First-principles data

formula  symmetry  case  method  remark  b-axis lattice thermal conductivity at 300 K (BTE, r2SCAN) with the atomic mass of one element changed [W m-1 K-1]  c-axis lattice thermal conductivity at 300 K from the Boltzmann transport equation in r2SCAN with the atomic mass of one element altered [W m-1 K-1]
PtSe<sub>2</sub>  P-3m1  temperature: 300, mass of: Pt, mass: 106.4  Boltzmann equation in r²SCAN+rVV10, with Pt's mass set to 106.4  without scattering by electrons  55.39  3.77